First-principles data

* HfPd8 (I4/mmm): HSE06 formation energy -0.56 eV/atom
* AuC₄Cs₃N₄ (R3c): r²SCAN+D3(BJ)-ATM (remark: doubtful: it includes the strain energy of another functional's geometry) formation energy -0.28 eV/atom
* AuCa₃Ge₂In₃ (P6̄2m): MS2 (remark: doubtful: it includes the strain energy of another functional's geometry) formation energy -0.61 eV/atom
* NbAu (Pmma): OFR2 formation energy -0.15 eV/atom
* Rb3LuBrCl5 (P1): PBEsol formation energy -2.13 eV/atom
* Sn2Sb3As3 (Fmm2): r²SCAN formation energy 0.02 eV/atom
* AuNb₂ (P4/nmm): MACE-MPA-0 (machine-learned potential) formation energy -0.12 eV/atom
* Tl3Y3HfTe8 (R-3m): r²SCAN+rVV10 formation energy -1.17 eV/atom
* Al₂₇NP₂₆ (F4̄3m): B3LYP formation energy -0.95 eV/atom
* KPtO6I (P312): RPA@r²SCAN (remark: doubtful: it includes the strain energy of another functional's geometry) formation energy -0.74 eV/atom
* ScFe6Sn6 (P6/mmm): r²SCAN formation energy -0.06 eV/atom
* Cd₂Mg₃Pt₂ (R3̄m): r²SCAN formation energy -0.53 eV/atom